Simulation summary

| Formula | Symmetry | Method | Result |
|---|---|---|---|
| InMg2N | R-3m | DFT (r2SCAN) | energy above the hull (EAH) 46 meV/atom; E_coh per atom 3.22 eV atom⁻¹; N(EF) 0.22 per eV per atom; Sommerfeld constant without mass enhancement 2.12 mJ/(mol K²); volumetric mass density 4.34 g/cc |
| W6B4C | Pbam | DFT (r2SCAN) | energy above the hull (EAH) 63 meV/atom; E_coh per atom 7.54 eV atom⁻¹; N(EF) 0.29 per eV per atom; Sommerfeld constant without mass enhancement 7.4 mJ/(mol K²); volumetric mass density 15.98 g/cc; formation energy with SOC -0.223 eV atom⁻¹ |
| Zr2BiSb | P63/mmc | r²SCAN+rVV10 | energy above the hull (EAH) 39 meV/atom; E_coh per atom 4.97 eV atom⁻¹; N(EF) 0.37 per eV per atom; Sommerfeld constant without mass enhancement 3.44 mJ/(mol K²); volumetric mass density 8.36 g/cc; formation energy with SOC -0.634 eV atom⁻¹ |
| Zn9Pt2Ba | I4_1/amd | DFT (r2SCAN) | energy above the hull (EAH) 0.0 meV/atom; E_coh per atom 2.64 eV atom⁻¹; N(EF) 0.47 per eV per atom; Sommerfeld constant without mass enhancement 13.4 mJ/(mol K²); volumetric mass density 9.21 g/cc; formation energy with SOC -0.415 eV atom⁻¹ |